Simulation summary

DFT-r2SCAN gives ZrTi2Nb [P-3m1] a unit cell volume of 1381 Å³ and a number of formula units Z of 18.

DFT-HSE06 gives ZnAuY2 [P4/mmm] a unit cell volume (4 atoms) of 92.31 Å³ and a volume per atom of 23.08 Å³.

DFT-PBEsol gives Al2Ga3InAs6 [P3m1] a cell volume V of 283.8 Å³, a number of formula units Z of 1 and a volume per atom of 23.65 Å³.

DFT-PBEsol predicts that LuGe2TaO6 [Fm-3m] has a volume of the unit cell (40 atoms) of 537.8 Å³.

DFT-r2SCAN predicts that V4SiSb2 [I4/mcm] has a volume of the unit cell (Z = 4) of 474.0 Å³ and a volume per atom of 16.93 Å³.

rigid-ion Morse (force field) predicts that polar orthorhombic ZrO2 has a unit cell volume (12 atoms) of 136.9 Å³.

r2SCAN+rVV10 gives K3AgSe [Pnma] a unit-cell volume of 838.0 Å³ and a number of atoms in the cell of 20.

DFT-PBEsol predicts that Ti2Nb3Ta2 [R-3m] has a unit cell volume (hexagonal axes, 21 atoms) of 360.3 Å³.

EAM (force field) gives Ta3Ti [P4/mmm] a volume of the unit cell (Z = 1) of 71.64 Å³ and a volume per atom of 17.91 Å³.

r2SCAN+rVV10 gives CeNi3Zn2 [P6/mmm] a conventional cell volume of 87.90 Å³ and a number of atoms in the cell of 6.

SevenNet-0 (machine-learned potential) gives Li2F [P-3m1] a volume of the unit cell of 38.75 Å³ and a number of atoms in the cell of 3.

DFT-r2SCAN gives BaPb(CO3)2 [Pmn21] a unit cell volume of 287.4 Å³ and a number of atoms in the cell of 20.

rev-vdW-DF2 predicts that In2ScSe4 [R-3m] has a unit-cell volume (hexagonal axes, Z = 3) of 582.5 Å³.

r2SCAN+rVV10 predicts that Sr2BaI6 [C2/c] has a unit cell volume (Z = 4) of 1628 Å³.

PET-MAD-S 1.6+D3(BJ) (machine-learned potential) predicts that LiI [Fm-3m] has a unit cell volume (Z = 4) of 207.2 Å³ and a volume per atom of 25.89 Å³.

DFT-r2SCAN predicts that LiPdH3 [Pm-3m] has a volume of the conventional unit cell (5 atoms) of 42.15 Å³ and a volume per atom of 8.430 Å³.